According to r²SCAN, GaRhCoFe (No. 216) has a m(Fe) of 3.20 μ_B, a m(Co) of 1.62 μ_B, a m(Rh) of 0.49 μ_B and a m(Ga) of -0.05 μ_B.
At the r2SCAN+rVV10 level, GdCl4 (C2/m) shows a number of 5d electrons per gadolinium atom in filled states of 1.6, a number of 4f electrons per gadolinium atom in filled states of 7.1, an occupied Gd 4f band center relative to the valence band maximum of -3.94 eV, a number of 3p electrons per chlorine atom in filled states of 5.3 and an occupied Cl 3p band center relative to the valence band maximum of -2.13 eV.